First-principles data

- Cr5MnIr6 (Immm): r²SCAN magnetic moment 0.00 μB per formula unit
- Y3PdAl5 (P-62m, hexagonal): r²SCAN net moment 0.00 μB per formula unit
- Na2CoRe2O8 (P-1): PBE+U (remark: another spin order may be lower) net moment 1.00 μB per formula unit
- LuAlF6 (R-3, rhombohedral): r²SCAN0 net magnetic moment 0.00 μB/formula unit
- LiNbFeGa (F-43m, cubic): PBEsol total magnetic moment 0.9 μB per formula unit
- La3MoO6 (P21/c): r²SCAN net moment per formula unit 0.00 μB
- LiOsBi2O6 (R3, rhombohedral): TASK (remark: other calculations of this phase find no net moment) total magnetic moment 3.00 μB/formula unit
- tetragonal LiYO2: HSE06 total spin moment per formula unit 0.00 μB
- InMn3Al2O9 (Cmc21): PBE+U total magnetic moment per formula unit 0.00 μB
- Co2Pt2NiAl5 (Amm2, orthorhombic): LDA total magnetic moment 0.11 μB per formula unit
- RbLiOs2O8 (C2/m): r²SCAN net moment per formula unit 0.00 μB
- CsPdNpTe3 (P21/m, monoclinic): r²SCAN+rVV10 total spin moment 0.00 μB/formula unit